- TiMo2Sb in P42/mmc: SevenNet-0 (machine-learned potential) bulk modulus 205 GPa
- AuGa5Te8 in C2: HSE06 + SOC undoped conductivity over relaxation time (best conducting, 300 K) 0.00018 ×10¹⁸ per Ω m s, undoped conductivity over relaxation time (best conducting, 600 K) 0.040 ×10¹⁸ per Ω m s, undoped conductivity over relaxation time (best conducting, 900 K) 0.34 ×10¹⁸ per Ω m s, undoped conductivity over relaxation time (second, 300 K) 0.00013 ×10¹⁸ per Ω m s, undoped conductivity over relaxation time (second, 600 K) 0.032 ×10¹⁸ per Ω m s, undoped conductivity over relaxation time (second, 900 K) 0.29 ×10¹⁸ per Ω m s
- Ba7Bi4O in C2/m: r2SCAN+rVV10 electrons per atom (filled shells, O 2p) 5.3, band centre from the valence band top (filled shells, O 2p) -2.34 eV
- AgPN2 in I-42d: PET-OMAD-S (machine-learned potential) formation energy -0.16 eV per atom
- YNi4B in P6/mmm: DFT-r2SCAN interband ε2 (0.5 eV) 75, interband ε2 (0.75 eV) 65, interband ε2 (1 eV) 44, interband ε2 (1.25 eV) 32, interband ε2 (1.5 eV) 29, interband ε2 (2 eV) 25
- Co2H6La (001) surface in Cmmm: DFT-r2SCAN surface energy 1.41 J/m²
- Ag2HgS2SnTe2 in C2, start: r²SCAN, carriers: electrons: G0W0 from r2SCAN, with spin-orbit coupling where it matters, at 300 K density-of-states mass of the electrons by G0W0 0.09 mₑ
- GaO3Y in C2/c: DFT-r2SCAN mean phonon frequency (Y) 185 cm-1, mean phonon frequency (Ga) 250 cm-1, mean phonon frequency (O) 438 cm-1
- MgMn2O8Rh2 in Imm2, start: r²SCAN: spin-polarised G0W0 from r2SCAN margin from the conduction edge up to the lowest empty d level by G0W0 from r2SCAN 0.00 eV
- Ag4Mg3 in R-3: DFT-r2SCAN colour CIELAB (L*) 85, colour CIELAB (a*) 7, colour CIELAB (b*) -10, colour CIELAB (C*) 12
- Sr2GaIrO6 in P21/c: DFT-HSE06 sizes of the largest moments within atomic spheres (Ir) 0.87 μB, sizes of the largest moments within atomic spheres (O) 0.18 μB
- AgBaBi2Cu in P4/nmm: DFT-HSE06 density of states within about 0.2 eV of the Fermi level 0.300 states/eV per atom
- Fe2K3O12P3 in C2/c: DFT-HSE06 sizes of the largest moments within atomic spheres (Fe) 4.04 μB
- BaCu2SiTe4 in I222, holes: HSE06 + SOC highest power factor over relaxation time (300 K) 2.9 ×10¹⁰ W/(m K² s), highest power factor over relaxation time (600 K) 7.8 ×10¹⁰ W/(m K² s), highest power factor over relaxation time (900 K) 13 ×10¹⁰ W/(m K² s)
- C2O6SrZn in R-3, free carriers (electrons): HSE06 + SOC Seebeck coefficient at 300 K (doping 1e+18 per cm³) -490 μV/K, Seebeck coefficient at 300 K (doping 1e+19 per cm³) -294 μV/K, Seebeck coefficient at 300 K (doping 1e+20 per cm³) -121 μV/K, Seebeck coefficient at 300 K (doping 1e+21 per cm³) -32 μV/K
- Ba14PtSr in Amm2: DFT-r2SCAN theoretical band gap 0.00 eV
- NiPt2Zn3 in P4/mmm: DFT-r2SCAN states at the Fermi level per eV per atom of its element (Ni 3d) 0.39, states at the Fermi level per eV per atom of its element (Pt 5d) 0.15, states at the Fermi level per eV per atom of its element (Zn 3d) 0.008
- Cl6IrK2Na in I4/m: r2SCAN+rVV10 electron density of states mass 1.1 m_e, effective density of conduction states at 300 K 2.9e+19 per cm³, distance to the next conduction band 0.57 eV, hole mass 3.9 m_e, hole density of states mass 9.0 m_e, effective density of valence states at 300 K 6.8e+20 per cm³
- VRh3Zn2 in P4/mmm: DFT-r2SCAN (remark: With all its spins parallel, the crystal lies 3.2 meV per spin above this order in r2SCAN, which is far more than in the model. So its spins don't follow the model, and none of these values can be relied on) Curie Weiss temperature 173 K
- GaN(0001) covered by TaAl3: DFT-r2SCAN interface energy -0.53 J/m²
- As2Cr3Fe3Si in P-62m: DFT-r2SCAN bulk modulus 121 GPa
- BRu2Si2Sr2 in C2/m: DFT-r2SCAN (remark: metallic, and in good metals electrons carry most of the heat) bulk over shear modulus 1.51, longitudinal sound speed 4.89 km/s, transverse sound speed 2.90 km/s, mean sound speed 3.21 km/s, Debye temperature 350 K, minimum lattice thermal conductivity 0.80 W/(m K)
- BPd6Sr2Zn in R-3m: DFT-r2SCAN field gradient Vzz (B) -0.27 ×10²¹ V/m², field gradient's asymmetry (B) 0.00, quadrupole coupling size (B) 0.262 MHz, highest NQR line (B) 0.131 MHz
- BiGaTe in Cm, N_Te, site at 0.25 0 0.68, multiplicity 2, Wyckoff letter a: r2SCAN+rVV10 with HSE06 band edges transition level above valence band (0/-1) 0.17 eV, transition level below conduction band (0/-1) 1.33 eV